First-principles data

At the a dielectric-dependent hybrid with spin–orbit coupling level, the BaZr0.5Ti0.5O3/Ba0.5Pb0.5Zr0.75Ti0.25O3 heterojunction, (001) orientation, at the in-plane lattice constant of BaZrO3 shows a hole barrier from the first layer into the second of -0.428 eV, a theoretical first layer's gap of 3.89 eV and a theoretical second layer's gap of 3.57 eV.
At the HSE06 with spin–orbit coupling level, the AlAs0.6875P0.3125/In0.4375Al0.5625P heterojunction, (110) orientation, at the in-plane lattice constant of GaAs shows a hole barrier from the first layer into the second of 0.141 eV, a theoretical first layer's gap of 1.983 eV and a theoretical second layer's gap of 2.196 eV.
At the a dielectric-dependent hybrid with spin–orbit coupling level, the β-Al0.75In0.5Ga0.75O3/β-Al0.75Ga1.25O3 heterojunction, (001) orientation, at the in-plane lattice constant of β-Ga2O3 (remark: this method failed a lab check: barrier for holes) shows a hole barrier from the first layer into the second of 0.171 eV.
According to HSE06 with spin–orbit coupling, the Al0.625Ga0.375As/GaP0.6875Sb0.3125 heterojunction, (110) orientation, at the in-plane lattice constant of GaAs has a hole barrier from the first layer into the second of -0.517 eV and a theoretical first layer's gap of 1.95 eV.
At the HSE06 with spin–orbit coupling level, the In0.4375Al0.5625P/Al0.875Ga0.125As heterojunction, (110) orientation, at the in-plane lattice constant of GaAs shows a hole barrier from the first layer into the second of -0.338 eV, a theoretical first layer's gap of 2.196 eV and a theoretical second layer's gap of 1.961 eV.
At the a dielectric-dependent hybrid with spin–orbit coupling level, the β-Al1.25Ga0.75O3/β-Al0.5In0.25Ga1.25O3 heterojunction, (010) orientation, at the in-plane lattice constant of β-Ga2O3 (remark: this method failed a lab check: barrier for holes) shows a hole barrier from the first layer into the second of -0.152 eV.
At the a dielectric-dependent hybrid with spin–orbit coupling level, the strontium hafnate/strontium stannate heterojunction, (001) orientation, at the in-plane lattice constant of SrSnO3 shows a hole barrier from the first layer into the second of 0.148 eV, a theoretical first layer's gap of 6.391 eV and a theoretical second layer's gap of 4.281 eV.
At the a dielectric-dependent hybrid with spin–orbit coupling level, Ba0.5Sr0.5HfO3/PbSnO3 on PbHf0.75Sn0.25O3(001) shows a hole barrier from the first layer into the second of -0.807 eV, a theoretical first layer's gap of 5.969 eV and a theoretical second layer's gap of 3.046 eV.
At the a dielectric-dependent hybrid with spin–orbit coupling level, the strontium germanate/sodium antimonate heterojunction, (001) orientation, at the in-plane lattice constant of LaAlO3 shows a hole barrier from the first layer into the second of 1.02 eV, a theoretical first layer's gap of 2.62 eV and a theoretical second layer's gap of 4.08 eV.
According to HSE06 with spin–orbit coupling, the In0.0625Ga0.9375N/Al0.1875Ga0.8125N heterojunction, (0001) orientation, at the in-plane lattice constant of Al0.5Ga0.5N (remark: this method failed a lab check: barrier for holes) has a hole barrier from the first layer into the second of 0.236 eV.
According to HSE06 with spin–orbit coupling, the Al0.4375Ga0.5625As0.375P0.625/Zn0.9375Mg0.0625S0.125Se0.875 heterojunction, (110) orientation, at the in-plane lattice constant of Al0.75Ga0.25As has a hole barrier from the first layer into the second of 0.691 eV, a theoretical first layer's gap of 1.934 eV and a theoretical second layer's gap of 2.396 eV.
At the a dielectric-dependent hybrid with spin–orbit coupling level, the CaSn0.25Ti0.75O3/AgTa0.25Nb0.75O3 heterojunction, (001) orientation, at the in-plane lattice constant of SrTiO3 shows a hole barrier from the first layer into the second of -1.108 eV, a theoretical first layer's gap of 4.218 eV and a theoretical second layer's gap of 2.380 eV.